Crystal & Space group & Functional & Remark & Result \\
\hline
UPAs & P4/nmm & PBEsol+SOC & other calculations of this phase find no net moment & total spin moment per formula unit 1.04 μB \\
MnFeSe2 & P-4m2 & r2SCAN-L & other calculations of this phase find no net moment & total spin moment 3.78 μB/formula unit \\